Simulation summary

(ScxAl1−x)2Te3 (x = 0.969) (Fddd), configurationally random alloy | DFT-HSE06 | gap from the valence-band maximum to the conduction-band edge at zone-boundary k = (0, 1, 0) 0.64 eV | conduction band edge near k = (0.79, 0, 0) relative to the VBM 0.85 eV | conduction band edge near k = (0.5, 0, 0) relative to the VBM 1.00 eV
Cu2GeSe1.467S1.533 (Imm2), configurationally random alloy | DFT-HSE06 | conduction band edge near k = (0, 0.97, 0.12) relative to the VBM 0.55 eV | conduction band edge near k = (0, 0.42, 0.02) relative to the VBM 0.62 eV | conduction band edge near k = (0, 0.76, 0) relative to the VBM 0.64 eV